According to PET-OMat-S (machine-learned potential), tetragonal Cs<sub>3</sub>MnCl<sub>5</sub> (space group I4/mcm) has a volume of the conventional unit cell (Z = 4) of 1338 Å³.